Computed values

According to r2SCAN+U shifted to the HSE06 gap, orthorhombic NiAlF₅ in Immm has a refractive index along the a axis at 589 nm of 1.46, a refractive index along the b axis at 589 nm of 1.43 and a n (E ∥ c, λ = 589 nm) of 1.44.
At the r2SCAN with HSE06 band edges level, a Cl-for-O substitution in hexagonal BaZn(CO₃)F₂ in P6₃/m (in the growth that favours it most) (remark: further charges may be stable) shows a defect formation enthalpy with the Fermi energy at midgap of 3.35 eV.
According to revPBE, Ti₂AlC MAX phase in P6₃/mmc has a formation energy of -0.70 eV/atom.
At the DFT (r2SCAN) level, monoclinic BaPd₃P₂ in C2/m shows an average Bader charge of Ba of 1.26 e, an average Bader charge of Pd of -0.14 e and an average Bader charge of P of -0.42 e.
According to DFT (r2SCAN), tetragonal Zr₂CrPd₉ in P4/mmm has a magnetization M of 0.00 μB/atom.
At the DFT (r2SCAN) level, orthorhombic CaIr₂B₂ in Fddd shows an interband ε_2 averaged over 800–2500 nm of 22.
According to SOGGA11-X, tetragonal CuHg₂BS₄ in I-4 has a computed band gap of 3.10 eV.
According to DFT (r2SCAN), orthorhombic Fe₃Ge in Pmmn has a mean Bader atomic volume of iron of 11.4 Å³ and a mean Bader atomic volume of germanium of 15.0 Å³.
According to DFT (r2SCAN), rhombohedral AgGaS₂ in R-3m (+2.25% shear strain between [11-20] and [1-100]) has a computed minimum vertical band gap of 1.651 eV. When unstrained AgGaS2 (I-42d) is measured, the band gap is 2.7 eV.
At the r2SCAN+rVV10 level, Cd5SeS4 in R3m shows a Cd–S nearest-neighbor distance of 2.53 angstrom and a Cd–Se nearest-neighbor distance of 2.61 angstrom.
According to DFT (r2SCAN), orthorhombic MgB₂C₂(111) in Cmce (top layer B, then C, B, C and BC, from the bulk band edges) has a surface IP of 4.67 eV.
According to DFT (r2SCAN), monoclinic YGaAl in C2/m has a (ρλ)_max (worst transport axis) of 22.7 ×10⁻¹⁶ Ω m².